We ran r2SCAN+rVV10 on the (11-1) surface of Cu2CdGeTe2Se2 [C2] (ending in CuTe over CuSe, from the bulk band edges) and found that its surface EA is 5.10 eV.

When pyrite-type MnSe2 (100) (outermost layer Se, subsurface Mn, from the bulk band edges) is calculated with HSE06, the surface EA is 3.75 eV.